formula	symmetry	case	functional	result
hexagonal Ti3FeAl3Ge2	P-62m, No. 189	-	DFT-r2SCAN	calculated band gap 0.00 eV
tetragonal Ca4BiTe2I	I4/mmm, No. 139	-	r²SCAN shifted to the HSE06 gap+SOC	calculated onset above band gap 0.20 eV; onset of direct absorption at 10 per μm 2.55 eV; direct absorption at 589 nm 6.4 per μm; efficiency of an ideal solar cell 0.5 μm thick by direct absorption 27.3 %
tetragonal Mg2Cd3Se5	I-4m2, No. 119	-	r²SCAN+rVV10	energy above hull 12 meV/atom; cohesive energy 3.13 eV/atom; density 4.73 g/cm³
monoclinic Ba2Nb2O7	C2/m, No. 12	-	GW (G0W0@r²SCAN)	calculated band gap 6.40 eV
NiCoCrO4	P4122	-	r²SCAN+U	other spins edge below the valence band top 1.23 eV; other spins edge above the conduction band bottom 2.67 eV
Cd3PCl3	P-3m1	at 300 K	r²SCAN+rVV10	lattice thermal conductivity 0.87 W/(m K); isotopically pure lattice thermal conductivity 0.87 W/(m K); lattice thermal conductivity in 100 nm grains 0.70 W/(m K); lattice thermal diffusivity 0.57 mm²/s; isochoric heat capacity 1.53 MJ/(m³ K); heat capacity weighted anharmonic linewidth percent of frequency 6.3
monoclinic Sr2PtAgZn6	C2/m, No. 12	-	DFT-r2SCAN	plasma frequency 4.02 eV; rms Fermi velocity 5.17 ×10⁵ m/s; resistivity times mean free path 16.7 ×10⁻¹⁶ Ω m²; lowest plasma frequency 3.32 eV; highest plasma frequency 4.60 eV; resistivity times mean free path along best axis 13.1 ×10⁻¹⁶ Ω m²
orthorhombic SrYScTe4	Pnma, No. 62	-	r²SCAN+rVV10	bulk modulus 47 GPa